Computed values

crystal; symmetry; case; functional; result
Pd-Cd compound Pd3Cd; I4/mmm; -; DFT-r2SCAN; formation energy from the elements -0.30 eV/atom
indium gallium zinc oxide (InGaZnO4); P2/m; Mg incorporated on the Zn sublattice paired with Sn incorporated on the In sublattice (Mg_{Zn}–Sn_{In}), chemically ordered alloy; DFT-r2SCAN; pairing energy (positive means attraction) for Mg_{Zn}^0 + Sn_{In}^+ → (Mg_{Zn}–Sn_{In})^+ 0.01 eV